Computed values

PBEsol+DMFT predicts that La2Ni2Ga (space group P4/mbm) has a coefficient of the T-linear term in the electronic heat capacity of 9.475 mJ/(mol K²).

r²SCAN+rVV10 gives MnPdTe3 (space group Pm) an energy above the hull (EAH) of 144 meV per atom, an energy of cohesion of 3.38 eV per atom, a density of states at the Fermi energy of 0.41 per eV per atom, a band-structure Sommerfeld coefficient γ_band of 4.85 mJ/(mol K²), a crystal density of 7.08 g/cm³ and a formation energy with SOC of -0.290 eV per atom.

When Ca3Ti2O7 (Cmc21) is measured, the heat capacity is 239.59 J/(mol K) (298 K). r2SCAN gives Ca3Ti2O7 (space group Cmc21) a molar heat capacity at constant volume at 50 K of 26 J/(mol K), a molar heat capacity at constant volume at 100 K of 92 J/(mol K), a molar heat capacity at constant volume at 200 K of 190 J/(mol K), a molar heat capacity at constant volume at 298 K of 235 J/(mol K), a molar heat capacity at constant volume at 600 K of 280 J/(mol K) and a molar heat capacity at constant volume at 1000 K of 292 J/(mol K).

PBEsol+DMFT gives YNi2In4 (space group I4/mmm, no. 139) a coefficient of the T-linear term in the electronic heat capacity of 11.172 mJ/(mol K²).

r2SCAN predicts that ScMgZrCu (space group P4mm, no. 99) has an energy above the hull (EAH) of 90 meV per atom, an energy of cohesion of 3.89 eV per atom, a density of states at the Fermi energy of 0.95 per eV per atom, a band-structure Sommerfeld coefficient γ_band of 8.96 mJ/(mol K²) and a crystal density of 4.71 g/cm³.

r2SCAN gives B2 PdCu (space group Pm-3m, no. 221) an energy above the hull (EAH) of 0.0 meV per atom, an energy of cohesion of 4.12 eV per atom, a density of states at the Fermi energy of 0.55 per eV per atom, a band-structure Sommerfeld coefficient γ_band of 2.62 mJ/(mol K²) and a crystal density of 10.67 g/cm³.

PBEsol+DMFT predicts that a (001)-oriented ordered Ta0.25Nb0.75O2 surface (space group Immm, no. 71) (7.0 Å slab) has a coefficient of the T-linear term in the electronic heat capacity of 7.428 mJ/(mol K²).

r²SCAN+rVV10, quasi-harmonic to first order, at constant pressure, with the electrons' part, if any predicts that InSiS3 (space group P-31m) has a constant-pressure heat capacity Cp at 300 K computed with the r2SCAN functional of 108.5 J/(mol K).

r²SCAN+rVV10 predicts that BaSrBiF2 (space group I4mm) has an energy above the hull (EAH) of 40 meV per atom, an energy of cohesion of 4.67 eV per atom, a density of states at the Fermi energy of 0.16 per eV per atom, a band-structure Sommerfeld coefficient γ_band of 1.90 mJ/(mol K²), a crystal density of 6.16 g/cm³ and a formation energy with SOC of -2.985 eV per atom.

r2SCAN gives ScPdAl (space group P-62m) an energy above the hull (EAH) of 16 meV per atom, an energy of cohesion of 4.78 eV per atom, a density of states at the Fermi energy of 0.69 per eV per atom, a band-structure Sommerfeld coefficient γ_band of 4.92 mJ/(mol K²) and a crystal density of 5.65 g/cm³.

PBEsol+DMFT gives Co2IrNi3Ga2 (space group P-4m2, no. 115) ((001) plane strained biaxially by +1.5%) a coefficient of the T-linear term in the electronic heat capacity of 106.40 mJ/(mol K²).

r2SCAN predicts that Ca2SnBiN (space group P4/mmm) has an energy above the hull (EAH) of 118 meV per atom, an energy of cohesion of 3.61 eV per atom, a density of states at the Fermi energy of 0.20 per eV per atom, a band-structure Sommerfeld coefficient γ_band of 2.30 mJ/(mol K²), a crystal density of 6.08 g/cm³ and a formation energy with SOC of -0.693 eV per atom.

r2SCAN gives Zr6Ru5Pt (space group Immm, no. 71) an energy above the hull (EAH) of 70 meV per atom, an energy of cohesion of 6.67 eV per atom, a density of states at the Fermi energy of 0.61 per eV per atom, a band-structure Sommerfeld coefficient γ_band of 17.3 mJ/(mol K²), a crystal density of 9.86 g/cm³ and a formation energy with SOC of -0.730 eV per atom.

r2SCAN gives Sr12Pd5In (space group Immm) an energy above the hull (EAH) of 57 meV per atom, an energy of cohesion of 2.88 eV per atom, a density of states at the Fermi energy of 0.74 per eV per atom, a band-structure Sommerfeld coefficient γ_band of 31.1 mJ/(mol K²) and a crystal density of 4.48 g/cm³.

r2SCAN gives Zr-Si metallic glass (27 at.% Si, balance Zr) (remark: a learned potential made the glass) a DOS at EF of 0.85 per eV per atom and an unrenormalised electronic heat capacity coefficient of 2.4 ×10⁻⁴ k_B/K per atom.

r2SCAN predicts that WMo6Cr (space group P4/mmm, no. 123) has an energy above the hull (EAH) of 70 meV per atom, an energy of cohesion of 5.59 eV per atom, a density of states at the Fermi energy of 0.51 per eV per atom, a band-structure Sommerfeld coefficient γ_band of 9.52 mJ/(mol K²), a crystal density of 11.04 g/cm³ and a formation energy with SOC of 0.071 eV per atom.